Calculated properties

Pd7GaAs2Te2 (I4/mmm) by r2SCAN => D(EF) with spin-orbit interaction 0.28 per eV per atom
Nd₄GeO₈ (Pnma, orthorhombic) by r2SCAN (remark: 4f levels left out) => energy above the ground-state hull 0.0 meV/atom, ρ_calc 6.63 g/cm³
Sr₃MgTa₂O₉ (P-3m1, trigonal) by r2SCAN => magnetic moment 0.00 μ_B/atom
Mg₄AuAl (I422, tetragonal) by PET-OMAD-S (machine-learned potential) => bulk modulus B 56 GPa
K₂PbTeO₆ (R3, rhombohedral) by r2SCAN => mean atomic volume 16.2 Å³ per atom
BaSb₂F₁₂ (P-1, triclinic), (001) surface, terminated by F over F and F, from the bulk band edges by HSE06 => surface EA 5.09 eV
BaFe₂Se₃ (Pmc2₁, orthorhombic) by r2SCAN+rVV10 => distance between the nearest iron and selenium atoms 2.39 angstrom, distance between the nearest barium and selenium atoms 3.32 angstrom
Ga₄Te₃Se (P3m1, trigonal), under 4.5 GPa by PET-OMat-S+D3(BJ) (machine-learned potential) (remark: without LO-TO splitting) => maximum zone-center phonon frequency (no LO-TO splitting) 307 cm-1
monoclinic HfO₂, hydrogen–vacancy defect pair (Hᵢ–V_Hf) by HSE06 => (−/3−) defect level above the top of the valence band 1.79 eV, (−/3−) defect level below the bottom of the conduction band 3.90 eV
Mg2Ni10As3P (C2), +3% biaxial strain in the (010) plane, other dimensions held by HSE06 => mean density of states in a window of roughly ±0.4 eV centred on EF 0.407 states/eV per atom, energy relative to the unstrained structure 22.12 meV/atom, average in-plane stress (tensile positive) 8.473 GPa
A15 Zr₃Sn (Pm-3n, cubic) by r2SCAN => normalized volume derivative of the magnetic moment, (V/M)(dM/dV) 1.21, bulk modulus −V(∂P/∂V) 105 GPa
Cs₃Mg₂Cl₇ (I4/mmm, tetragonal), valence-band holes by HSE06+SOC (remark: The holes are so heavy that they may hop rather than move in bands, which the calculation assumes) => S (600 K, doping 1e+18 cm⁻³) 822 μV/K, S (600 K, doping 1e+19 cm⁻³) 624 μV/K, S (600 K, doping 1e+20 cm⁻³) 425 μV/K, S (600 K, doping 1e+21 cm⁻³) 225 μV/K
Dion–Jacobson CsBa₂Ta₃O₁₀ by r2SCAN => n(Cs 5p) per atom summed over filled states 6.0, occupied Cs 5p band centre relative to the VBM -6.16 eV, n(Ba 5p) per atom summed over filled states 5.9, occupied Ba 5p band centre relative to the VBM -10.16 eV, n(Ta 5d) per atom summed over filled states 2.4, occupied Ta 5d band centre relative to the VBM -3.35 eV
SbAlCl₆ (C2/m, monoclinic), +1% (010) biaxial strain by HSE06+D3 => mean atomic volume 32.5 Å³ per atom
SrZn₂Sn₂ (P4/nmm, tetragonal) by r2SCAN => mean atomic volume 24.4 Å³ per atom
Cs₂ZrGe₂O₇ (C2/c, monoclinic) by r2SCAN => principal component of the electric field gradient at the cesium site 3.37 ×10²¹ V/m², ηQ(Cs) 0.55, size of the Cs NMR quadrupolar coupling CQ 0.279 MHz, highest pure quadrupole resonance frequency of cesium 0.058 MHz, principal component of the electric field gradient at the zirconium site 4.46 ×10²¹ V/m², ηQ(Zr) 0.31
Nd₂Sn₂O₇ (Fd-3m, cubic), calculated at 300 K by r2SCAN => phonon frequency below which 50% of the heat is carried for a grain size of 100 nm 69 cm-1, phonon frequency below which 90% of the heat is carried for a grain size of 100 nm 233 cm-1
Zr₃TiSb₂P₂ (P3m1, trigonal) by r2SCAN (remark: metallic, and in good metals electrons carry most of the heat) => K/μ 1.66, longitudinal wave speed cL 5.84 km s⁻¹, transverse sound velocity 3.38 km s⁻¹, vm 3.75 km s⁻¹, Debye temperature θD 408 K, lower limit of lattice thermal conductivity 0.94 W/(m·K)
Cm₆HfO₁₂ (R-3, rhombohedral) by r2SCAN => one-dimensional rms displacement of Cm at 0 K 0.027 angstrom, root-mean-square displacement of Hf along one axis at 0 K 0.028 angstrom, root-mean-square displacement of O along one axis at 0 K 0.058 angstrom
SrPd₆Sn₄ (P-6m2, hexagonal) by r2SCAN+rVV10 => E_form -0.64 eV/atom
Zn4Se3S (P-43m), at 300 K by r2SCAN => phonon frequency below which 50% of the heat is carried 38 cm-1, phonon frequency below which 90% of the heat is carried 89 cm-1
BaMg₅Cu₂ (Immm, orthorhombic) by r2SCAN => free-carrier plasma energy without interband screening 5.06 eV, minimum Drude plasma frequency over polarization directions 4.53 eV, energy of the lowest-lying plasmon 9.66 eV, LSPR quality factor −ε′/ε″ (λ = 633 nm) 1.2, solar absorptance αs (opaque) 25 %, daylight transmittance of a 10 nm film 34 %
PdC₁₀N₂H₁₀I₂ (C2/m, monoclinic) by r2SCAN+rVV10 => principal component of the electric field gradient at the nitrogen site -4.27 ×10²¹ V/m², ηQ(N) 0.12, size of the N NMR quadrupolar coupling CQ 2.11 MHz, highest pure quadrupole resonance frequency of nitrogen 1.65 MHz, principal component of the electric field gradient at the iodine site 55.0 ×10²¹ V/m², ηQ(I) 0.08
δ′-NbN by r2SCAN => median-to-maximum ratio of the plasma frequencies along the three principal axes 0.84, solar absorptance of a flat surface 56 %, luminous transmittance in daylight (10 nm film) 24 %, LSPR quality factor −ε′/ε″ (λ = 633 nm) 0.00, power reflection coefficient at 633 nm 45 %, variation of reflectance R with polarisation at 633 nm 17 points
MgHg₂Te₃ (Imm2, orthorhombic), under 6 GPa by PET-OMat-S (machine-learned potential) => mean atomic volume 31.6 Å³ per atom
Mn₂TiO₆ (C2/m, monoclinic) by r2SCAN => E_form -2.42 eV/atom
Cu₈Ti₁₅IrO₄₀ (P1, triclinic) by HSE06 (remark: the magnetic order is undecided) => largest site-resolved magnetic moment 0.76 μB, net magnetization 0.02 T, energy of the lowest non-ferromagnetic order relative to the ferromagnetic state -6 meV per magnetic atom
spinel Y₂MgS₄ (Fd-3m, cubic) by r2SCAN => G-modulus 26.7 GPa, tensile modulus 70.6 GPa, Poisson's coefficient ν 0.32, ρ_calc 3.17 g/cm³, bulk modulus −V(∂P/∂V) 66.6 GPa, universal anisotropy 0.32; vs lab value: Y2MgS4 (α, Yb3S4 type, Pnma): density = 3.64 g/cm³ (low-temperature modification, X-ray)
La3Sb (Pm-3m) by r2SCAN+rVV10 => avg. Bader charge (La) 0.59 e, avg. Bader charge (Sb) -1.78 e
TlSmGeBr6 (P312) by r2SCAN+rVV10 (remark: 4f levels left out) => energy above the ground-state hull 50 meV/atom, ρ_calc 4.75 g/cm³, energy of formation including the spin-orbit interaction -1.310 eV/atom
BaMg₂Pb₂ (P4/nmm, tetragonal) by r2SCAN => n(Ba 5p) per atom summed over filled states 6.0, barium 5p band centre (filled states only, Fermi level at zero) -14.18 eV, n(Pb 6s) per atom summed over filled states 1.8, lead 6s band centre (filled states only, Fermi level at zero) -8.66 eV, n(Pb 6p) per atom summed over filled states 3.9, lead 6p band centre (filled states only, Fermi level at zero) -1.92 eV
Mg₄Pd₂Ag (R-3m, rhombohedral) by r2SCAN => absorptive part of the interband relative permittivity at 0.5 eV 81, absorptive part of the interband relative permittivity at 0.75 eV 66, absorptive part of the interband relative permittivity at 1 eV 38, absorptive part of the interband relative permittivity at 1.25 eV 24, absorptive part of the interband relative permittivity at 1.5 eV 14, absorptive part of the interband relative permittivity at 2 eV 7.3